With r²SCAN with HSE06 band edges, we obtain for Y3Au on amorphous ZrO2 (remark: a learned potential made the glass; doubtful) a hole barrier height of 4.31 eV. Calculations on Pb on the Al site in glassy Zr18.18Al18.18O63.64 (at.%) with hybrid DFT (HSE06) (remark: this method failed its lab check; a learned potential made the glass) yield a standard deviation of the thermodynamic transition level ε(+1/0) with respect to the VBM, over sites of 0.37 eV, a standard deviation of the thermodynamic transition level ε(0/-1) with respect to the VBM, over sites of 0.39 eV and a standard deviation of the thermodynamic transition level ε(+1/-1) with respect to the VBM, over sites of 0.29 eV. With DFT (r2SCAN), we obtain for Al4FeTb (Pmma) a volume of 17.1 Å3/atom. Calculations on SnAuY2 (P2_1/m) with DFT (r2SCAN) yield a real part of the dielectric constant at a wavelength of 633 nm of -1.1 and an imaginary permittivity ε″ at 633 nm of 18. With DFT (r2SCAN), we obtain for Mg2Y3La2 (Cmmm) a Mg NQCC (absolute value) of 1.16 MHz and a max. NQR freq. (Mg) of 0.342 MHz. With DFT (r2SCAN), we obtain for YCaPS (R3m) a lowest q = 0 optical phonon frequency ν_opt (minus sign if imaginary) of 143.8 cm⁻¹, a κl,avg (300 K) of 9.894 W m-1 K-1, a κL perpendicular to c at 300 K of 11.29 W m-1 K-1, a lattice contribution to the c-axis thermal conductivity at 300 K of 7.097 W m-1 K-1 and an average lattice thermal conductivity of the isotopically pure crystal at 300 K of 10.20 W m-1 K-1. With r²SCAN+rVV10, we obtain for MgCaBaP2 (Cmc2_1) an elastic constant C11 of 108 GPa, an elastic constant C12 of 40.2 GPa, an elastic constant C13 of 25.1 GPa, an elastic constant C22 of 95.3 GPa, an elastic constant C23 of 29.7 GPa and an elastic constant C33 of 65.0 GPa. Calculations on holes in ZrCuSiP (P4/nmm) with r²SCAN+SOC (remark: The undoped crystal's own electrons and holes change the coefficient by 10 μV/K or more up to 10²¹ per cm³ at 300 K, up to 10²¹ at 600 K and up to 10²¹ at 900 K, and the second set's often at heavier doping and lower temperature too. Those values, of which some even have their sign reversed, hang on the overlap, and on giving electrons and holes the same relaxation time. r2SCAN can close a real gap. HSE06 gives these bands no gap) yield a Seebeck coefficient α for a doping density of 1e+18/cm³ at 600 K of -14 μV K⁻¹, a Seebeck coefficient α for a doping density of 1e+19/cm³ at 600 K of -14 μV K⁻¹, a Seebeck coefficient α for a doping density of 1e+20/cm³ at 600 K of -14 μV K⁻¹ and a Seebeck coefficient α for a doping density of 1e+21/cm³ at 600 K of -14 μV K⁻¹.